Simulation summary

vdW-DF-C09 gives hexagonal promethium oxide a cell volume V (Z = 1) of 74.29 Å³ and a volume per atom of 14.86 Å³.
DFT (PBEsol) predicts that VGaF6 [R-3] has a unit cell volume (hexagonal axes) of 292.2 Å³ and a number of atoms in the cell of 24.